Simulation summary

Calculations on TlCa2PuBr8 [P2/m, monoclinic] with r2SCAN+rVV10 yield an electron effective mass m* of 35.00 m0.
With r2SCAN, we obtain for B2SbP [Pmc21, orthorhombic] an electron effective mass m* of 0.27 m0.
Calculations on Ag2ZnGeSe4 [I-4] with r2SCAN yield an electron effective mass m* of 0.11 m0.
Calculations on Cs6PoO6 [R-3] with r2SCAN yield an electron effective mass m* of 0.64 m0.
With r2SCAN, we obtain for Ba3SrAu2O4Br2 [Cm, monoclinic] (remark: doubtful) an electron effective mass m* of 0.67 m0.
With r2SCAN+U, we obtain for CsMnHP3O10 [C2, monoclinic] an electron effective mass m* of 0.88 m0.
With r2SCAN+rVV10, we obtain for Sr3Pu2HfAs6 [C2/m] an electron effective mass m* of 14.00 m0.
With r2SCAN, we obtain for BaPdIrO6 [P312, trigonal] an electron effective mass m* of 24.00 m0.
Calculations on CdSc2O4 [Fd-3m] with v2-sregTM yield an electron effective mass m* of 0.37 m0.
Calculations on RbKZrCl6 [I-4, tetragonal] with WC (remark: doubtful) yield an electron effective mass m* of 2.29 m0.
With r2SCAN+rVV10, we obtain for Bi4SeS5 [C2/m, monoclinic] an electron effective mass m* of 0.22 m0.
Calculations on LiPbBiCl6 [P-31c, trigonal] with r2SCAN+rVV10 yield an electron effective mass m* of 0.97 m0.
Calculations on Fr2HfS3 [Cmcm] with r2SCAN+rVV10 yield an electron effective mass m* of 0.80 m0.
With r2SCAN, without spin-orbit coupling, over all directions, we obtain for Ag2HgGeSeS3 [Cm, monoclinic] an electron effective mass m* of 0.12 m0.
Calculations on C12H13F3N2O5 [P1, triclinic] with r2SCAN+rVV10 yield an electron effective mass m* of 3.60 m0.
With LDA, we obtain for AlPSe3 [R3, rhombohedral] an electron effective mass m* of 0.28 m0.
Calculations on HfPtSnS6 [Cm, monoclinic] with r2SCAN+D3(BJ) yield an electron effective mass m* of 1.11 m0.
With r2SCAN, we obtain for Ra3CdNb2O9 [P-3m1] an electron effective mass m* of 1.80 m0.
Calculations on Rb2KAsO4 [I-42m, tetragonal] with r2SCAN yield an electron effective mass m* of 0.46 m0.
With r2SCAN, we obtain for Rb3U2NpO9 [P-3m1, trigonal] an electron effective mass m* of 21.00 m0.
Calculations on Ba4PdRe2O12 [C2/m, monoclinic] with r2SCAN yield an electron effective mass m* of 2.60 m0.
Calculations on SnGeSTe [Pm, monoclinic] with r2SCAN+rVV10 yield an electron effective mass m* of 0.30 m0.
With r2SCAN, we obtain for Li2SrGeS4 [I-42m, tetragonal] an electron effective mass m* of 0.46 m0.
Calculations on α-tetrathiafulvalene (C6H4S4) [P21/c] with rVV10 (remark: doubtful) yield an electron effective mass m* of 1.48 m0.